r²SCAN+U predicts that ZnNiFe4O8 [R3m] has a Cv (T = 50 K) of 27 J/(mol K), a Cv (T = 100 K) of 94 J/(mol K), a Cv (T = 200 K) of 210 J/(mol K), a Cv (T = 298 K) of 269 J/(mol K), a Cv (T = 600 K) of 325 J/(mol K) and a Cv (T = 1000 K) of 340 J/(mol K).

r²SCAN+U predicts that Zn2Mo3O8 [P63mc, hexagonal] has a Cv (T = 50 K) of 25 J/(mol K), a Cv (T = 100 K) of 83 J/(mol K), a Cv (T = 200 K) of 183 J/(mol K), a Cv (T = 298 K) of 239 J/(mol K), a Cv (T = 600 K) of 298 J/(mol K) and a Cv (T = 1000 K) of 315 J/(mol K).

r²SCAN+rVV10 gives C8H9F8N4NiSb [P4/nmm, tetragonal] a Cv (T = 50 K) of 87 J/(mol K), a Cv (T = 100 K) of 180 J/(mol K), a Cv (T = 200 K) of 294 J/(mol K), a Cv (T = 298 K) of 375 J/(mol K), a Cv (T = 600 K) of 549 J/(mol K) and a Cv (T = 1000 K) of 648 J/(mol K).

r²SCAN+U predicts that Bi2NiO6 [P42/mnm, tetragonal] has a Cv (T = 50 K) of 30.6 J/(mol K), a Cv (T = 100 K) of 79.2 J/(mol K), a Cv (T = 200 K) of 144.0 J/(mol K), a Cv (T = 298 K) of 177.3 J/(mol K), a Cv (T = 600 K) of 210.6 J/(mol K) and a Cv (T = 1000 K) of 218.7 J/(mol K).

r²SCAN+rVV10 predicts that α-technetium(III) chloride (TcCl3) has a Cv (T = 50 K) of 22.4 J/(mol K), a Cv (T = 100 K) of 52.4 J/(mol K), a Cv (T = 200 K) of 80.8 J/(mol K), a Cv (T = 298 K) of 90.4 J/(mol K), a Cv (T = 600 K) of 97.2 J/(mol K) and a Cv (T = 1000 K) of 98.8 J/(mol K).

r2SCAN gives Sm4N2S3 [C2/m] a Cv (T = 50 K) of 53.1 J/(mol K), a Cv (T = 100 K) of 116.1 J/(mol K), a Cv (T = 200 K) of 174.6 J/(mol K), a Cv (T = 298 K) of 197.1 J/(mol K), a Cv (T = 600 K) of 216.9 J/(mol K) and a Cv (T = 1000 K) of 221.4 J/(mol K).

r2SCAN gives MnFeB3 [Cmcm, orthorhombic] a Cv (T = 50 K) of 5.0 J/(mol K), a Cv (T = 100 K) of 25.5 J/(mol K), a Cv (T = 200 K) of 60.5 J/(mol K), a Cv (T = 298 K) of 83.5 J/(mol K), a Cv (T = 600 K) of 110.5 J/(mol K) and a Cv (T = 1000 K) of 119.5 J/(mol K).

r2SCAN predicts that ilmenite-type lithium metaarsenate (LiAsO3) [R-3, rhombohedral] has a Cv (T = 50 K) of 5.5 J/(mol K), a Cv (T = 100 K) of 22.5 J/(mol K), a Cv (T = 200 K) of 61.0 J/(mol K), a Cv (T = 298 K) of 85.5 J/(mol K), a Cv (T = 600 K) of 112.0 J/(mol K) and a Cv (T = 1000 K) of 120.0 J/(mol K).

r2SCAN gives Tl2P2S6 [Immm, orthorhombic] a Cv (T = 50 K) of 99 J/(mol K), a Cv (T = 100 K) of 145 J/(mol K), a Cv (T = 200 K) of 194 J/(mol K), a Cv (T = 298 K) of 217 J/(mol K), a Cv (T = 600 K) of 240 J/(mol K) and a Cv (T = 1000 K) of 246 J/(mol K).

r²SCAN+rVV10 predicts that Cs2ZnCl4 [Pnma] has a Cv (T = 50 K) of 93.8 J/(mol K), a Cv (T = 100 K) of 133.7 J/(mol K), a Cv (T = 200 K) of 159.6 J/(mol K), a Cv (T = 298 K) of 167.3 J/(mol K), a Cv (T = 600 K) of 172.9 J/(mol K) and a Cv (T = 1000 K) of 173.6 J/(mol K).

r²SCAN+rVV10 gives K3BiSe3 [P213] a Cv (T = 50 K) of 88.9 J/(mol K), a Cv (T = 100 K) of 140.7 J/(mol K), a Cv (T = 200 K) of 164.5 J/(mol K), a Cv (T = 298 K) of 170.1 J/(mol K), a Cv (T = 600 K) of 173.6 J/(mol K) and a Cv (T = 1000 K) of 174.3 J/(mol K).

r2SCAN predicts that chromium(III) carbodiimide (Cr2(CN2)3) [R-3c, rhombohedral] has a Cv (T = 50 K) of 13 J/(mol K), a Cv (T = 100 K) of 53 J/(mol K), a Cv (T = 200 K) of 126 J/(mol K), a Cv (T = 298 K) of 168 J/(mol K), a Cv (T = 600 K) of 222 J/(mol K) and a Cv (T = 1000 K) of 249 J/(mol K).